[r2SCAN] BaZnIn4 (Cmcm, orthorhombic): hyperbolic bandwidth = 0.00 eV, mean imaginary dielectric constant ε₂ due to interband transitions at wavelengths of 800 to 2500 nm = 59
[r2SCAN] Au8Sn2Ge (C2/m): 4s orbital population per Ge atom (occupied states) = 1.8, occupied Ge 4s band center relative to the Fermi level = -8.31 eV, 4p orbital population per Ge atom (occupied states) = 2.8, occupied Ge 4p band center relative to the Fermi level = -3.98 eV
[HSE06+D3(BJ)] Y2OS2 (P4/nmm, tetragonal): frequency of the lowest Γ-point optical mode (negative values denote imaginary frequencies) = -28.24 cm⁻¹
[r2SCAN] TiRuP (P-62m, hexagonal): √⟨u_c²⟩ of Ti at 298 K = 0.074 Å, rms displacement of Ti perpendicular to c at 298 K = 0.072 Å, √⟨u_c²⟩ of Ru at 298 K = 0.096 Å, rms displacement of Ru perpendicular to c at 298 K = 0.056 Å, √⟨u_c²⟩ of P at 298 K = 0.066 Å, rms displacement of P perpendicular to c at 298 K = 0.070 Å
[PET-OMat-S+D3(BJ) (machine-learned potential)] ordered In0.75Al0.25Sb (P-43m, cubic): mean phonon thermal conductivity κph at a temperature of 300 K = 9.137 W/m-K, mean κ_lat of the monoisotopic crystal at T = 300 K = 9.184 W/m-K
[PBEsol] SrAg2PbS4 (I-42m), -0.75% uniaxial strain along [100] (remark: without LO-TO splitting): highest optical phonon frequency at Γ = 322 cm⁻¹
[r²SCAN+rVV10] MgUI6 (C2/c, monoclinic): E_above_hull = 0.0 meV atom⁻¹, cohesive energy Ec = 3.19 eV per atom, density ρ = 5.23 g/cm^3, spin-orbit-corrected formation energy per atom = -1.110 eV per atom
[HISS] Pt3AgAuCu2 (P1, triclinic) (remark: doubtful: it includes the strain energy of another functional's geometry): ΔH_mix relative to Pt3Ag2Cu2 (C2/m) and Pt3Au2Cu2 (C2/m) = -3.109 meV atom⁻¹
[r2SCAN] Y3Pt4In2 (C2/m, monoclinic): incompressibility = 108 GPa
[BLYP] spinel MnFe2O4 (Fd-3m): isotropic shear modulus = 53.1 GPa, isotropic Young's modulus = 142 GPa, Poisson's ratio of a randomly oriented polycrystal = 0.336, C11 = 192 GPa, C12 = 120 GPa, C13 = 120 GPa
[r²SCAN+rVV10] Rb3LiNp3S8 (R-3m, rhombohedral): density of states effective mass for electrons = 6.2 m₀, effective density of states at the conduction band edge at 300 K = 3.9e+20 per cm³, CB1–CB2 separation within the CBM spin channel = 0.06 eV, effective mass of holes = 8.1 m₀, density of states effective mass of holes = 6.0 m₀, effective density of states in the valence band at 300 K = 3.7e+20 per cm³
[HSE06] ordered In0.5Al0.5Te (P3m1, trigonal): calculated band gap = 0.8 eV
[r2SCAN] C14 MoBe2 (P63/mmc), (10-10) surface, ending in half a plane of Be over 2 Be and Mo2Be: WF = 4.7 eV
[HSE06] SmBO3 (P-1), Zr on Sm's site, site 2i at 0.44 0.22 0.81 (remark: 4f levels left out): (1+/0) level relative to the valence band maximum = 4.92 eV, (1+/0) level's depth below the conduction band minimum = 2.04 eV
[r²SCAN+rVV10] Ba(NH3)2Se2 (P-1, triclinic): conduction-band effective mass = 0.70 m₀
[DD-r²SCANH] YSeCl (F-43m, cubic), on the lattice of LaSeCl: calculated band gap = 4.0 eV